formula; space group; theory; result
NaFe4S2; P42/mnm; DFT-r2SCAN; "cell volume 199.4 Å³; number of formula units Z 2"
cubic ScPb2TaO6; -; SevenNet-l3i5 (machine-learned potential); "conventional cell volume 552.4 Å³; number of formula units Z 4; volume per atom 13.81 Å³"
La2Te; Cmcm; r2SCAN+rVV10; unit cell volume (Z = 4) 397.8 Å³
TiSiC2; #186; DFT (LDA); "volume of the conventional unit cell 90.76 Å³; number of formula units Z 2"
Cd2Zn3Te5; #160; SevenNet-l3i5+D3(BJ) (machine-learned potential); "unit cell volume (hexagonal axes) 924.1 Å³; number of formula units Z 3; volume per atom 30.80 Å³"
AlNbO4; C2/c; vdW-DF3-opt2; "unit cell volume (Z = 4) 229.5 Å³; volume per atom 9.564 Å³"
Rh2NiCu2Al5; #8; DFT-HSE06; "volume of the conventional unit cell 283.8 Å³; number of formula units Z 2"
Al3As2Se; P-3m1; MS-B86bl; "volume of the unit cell 113.0 Å³; number of formula units Z 1"
Ba3Be4Si4B4O21; Pmn21; DFT-r2SCAN; "volume of the conventional unit cell 761.8 Å³; number of formula units Z 2"
NiCu14Sn; #38; DFT-r2SCAN; "unit cell volume 383.7 Å³; number of atoms in the cell 32"
Ta3CAs; #63; DFT-r2SCAN; "unit cell volume (20 atoms) 293.2 Å³; volume per atom 14.66 Å³"
LaMnSiN3; #12; DFT-r2SCAN; cell volume (Z = 4) 347.5 Å³
BaSeO3; P21/m; HSE06+D3; conventional cell volume (Z = 2) 168.6 Å³
AlCu3; P-6m2; DFT-PBEsol; unit-cell volume (4 atoms) 48.92 Å³
Li5Au6Al; #10; DFT-r2SCAN; "cell volume V 179.5 Å³; number of formula units Z 1"
Ti4In2SiO; P-3m1; DFT-r2SCAN; "conventional cell volume (Z = 1) 132.4 Å³; volume per atom 16.55 Å³"